With r2SCAN, we obtain for Sr5Ge2N6 (space group #15) a volume of the conventional unit cell (52 atoms) of 908.4 Å³.

Calculations on Sn4SiGe3 (space group #156) with PET-OMat-S (machine-learned potential) yield a volume of the conventional unit cell of 235.6 Å³ and a number of formula units Z of 1.

With vdW-DF, we obtain for Sn2Ge3Te5 (space group #12) a volume of the conventional unit cell (20 atoms) of 642.3 Å³ and a volume per atom of 32.12 Å³.

Calculations on LaTe2 (space group P21/c) with r2SCAN yield a volume of the conventional unit cell of 391.3 Å³ and a number of atoms in the cell of 12.

Calculations on monoclinic hafnium dioxide (space group #14) with PBEsol yield a volume of the conventional unit cell (12 atoms) of 135.4 Å³.

With r2SCAN+rVV10, we obtain for C10H6N2O4 (space group P-1) a volume of the conventional unit cell of 429.0 Å³, a number of atoms in the cell of 44 and a volume per atom of 9.750 Å³.

With PBEsol, we obtain for V7Cr (space group #115) a volume of the conventional unit cell of 103.6 Å³ and a number of atoms in the cell of 8.

Calculations on Y8BiAs3Te4 (space group #166) with r2SCAN+rVV10 yield a volume of the conventional unit cell (hexagonal axes) of 1323 Å³, a number of atoms in the cell of 48 and a volume per atom of 27.56 Å³.

With SCAN, we obtain for TaTiN2 (space group Imm2) a volume of the conventional unit cell of 81.61 Å³, a number of formula units Z of 2 and a volume per atom of 10.20 Å³.

With r2SCAN, we obtain for Y2Cu7 (space group #166) a volume of the conventional unit cell (hexagonal axes) of 821.9 Å³, a number of formula units Z of 6 and a volume per atom of 15.22 Å³.

Calculations on PtCoAl (space group #156) with PET-OMat-S (machine-learned potential) yield a volume of the conventional unit cell (3 atoms) of 40.76 Å³.

Calculations on SiNH6F (space group #160) with HSE06+D3 (remark: doubtful: two programs disagree under rev-vdW-DF2) yield a volume of the conventional unit cell (hexagonal axes) of 276.0 Å³, a number of formula units Z of 3 and a volume per atom of 10.22 Å³.

With PBEsol, we obtain for LuAl (space group Pm-3m) a volume of the conventional unit cell (Z = 1) of 41.66 Å³.

Calculations on silver aluminum diselenide (AgAlSe2) (space group #156) with r2SCAN yield a volume of the conventional unit cell of 85.63 Å³, a number of atoms in the cell of 4 and a volume per atom of 21.41 Å³.

Calculations on VCr2 (space group #227) with HSE06 yield a volume of the conventional unit cell (24 atoms) of 289.4 Å³.

Calculations on GeSiCSn (space group #156) with MACE-MPA-0 (machine-learned potential) yield a volume of the conventional unit cell (4 atoms) of 74.79 Å³.

Calculations on Ta2GaN (space group P63/mmc) with r2SCAN yield a volume of the conventional unit cell (Z = 2) of 109.0 Å³ and a volume per atom of 13.62 Å³.

With r2SCAN+rVV10, we obtain for Cd2Sb2AsCl (space group #15) a volume of the conventional unit cell (24 atoms) of 695.3 Å³.

With r2SCAN, we obtain for lanthanum tetraboride (LaB4) (space group #127) a volume of the conventional unit cell (Z = 4) of 224.6 Å³.

With PET-OMat-S (machine-learned potential), we obtain for AlBi2FeO6 (space group #146) a volume of the conventional unit cell (hexagonal axes) of 364.2 Å³ and a number of atoms in the cell of 30.

With PBEsol, we obtain for Fe2CoNi3 (space group P-3m1) a volume of the conventional unit cell (6 atoms) of 63.80 Å³.

With PBEsol, we obtain for VPd7 (space group Fm-3m) a volume of the conventional unit cell (32 atoms) of 459.6 Å³.

With PBEsol, we obtain for NiAs-type chromium(II) telluride a volume of the conventional unit cell of 84.17 Å³ and a number of atoms in the cell of 4.

Calculations on Sb4Se3Te3 (space group #8) with PET-OMat-S+D3(BJ) (machine-learned potential) yield a volume of the conventional unit cell of 579.6 Å³ and a number of formula units Z of 2.

With r2SCAN, we obtain for MgZn5Sc3As6 (space group R3) a volume of the conventional unit cell (hexagonal axes, Z = 3) of 863.5 Å³.

Calculations on α-CsPbI3 (space group Pm-3m) with PET-OMAD-S (machine-learned potential) yield a volume of the conventional unit cell of 243.3 Å³ and a number of atoms in the cell of 5.

Calculations on inverse perovskite Ti3InN with LAK yield a volume of the conventional unit cell of 76.02 Å³ and a number of formula units Z of 1.

Calculations on AgCu2Bi4 (space group #166) with r2SCAN yield a volume of the conventional unit cell (hexagonal axes, 21 atoms) of 517.8 Å³ and a volume per atom of 24.66 Å³.

Calculations on CrAsSe3 (space group C2/m) with r2SCAN+rVV10 yield a volume of the conventional unit cell (Z = 8) of 938.0 Å³.

Calculations on TiCu4Au (space group #216) with r2SCAN yield a volume of the conventional unit cell (24 atoms) of 313.4 Å³ and a volume per atom of 13.06 Å³.

With r2SCAN+rVV10, we obtain for K2BiS2 (space group #14) a volume of the conventional unit cell (Z = 4) of 644.2 Å³.

Calculations on lacunar spinel V4GaS8 (space group #216) with PBEsol yield a volume of the conventional unit cell (Z = 4) of 880.2 Å³.